DFT results

According to r2SCAN, Pu$_{2}$CrNa$_{3}$Se$_{6}$ [No. 12] has a calculated smallest direct gap of 0.36 eV and a calculated fundamental gap including spin–orbit effects of 0.23 eV.
According to r2SCAN+U, WTaO$_{5}$ [No. 15] has a bulk modulus B of 226 GPa.